Calculated properties

Compound	Theory	Volume of the unit cell [Å³]	Number of atoms in the cell
post-perovskite CaIrO₃	optB86b-vdW	226.2	20